Computed values

r2SCAN+U predicts that triclinic MoNb17O36Ti6 (space group P1, no. 1) (remark: the magnetic order is undecided) has a total spin moment of 1.00 μB/formula unit.
DFT (PBEsol) predicts that Ti2Se (space group Pnnm) has a total spin moment of 0.00 μB/formula unit.
DFT (PBE) gives cubic Ag2CeMg (space group Fm-3m, no. 225) a total spin moment of 0.00 μB/formula unit.
r2SCAN meta-GGA predicts that Al2SnSi2 (space group P2) has a total spin moment of 0.00 μB/formula unit.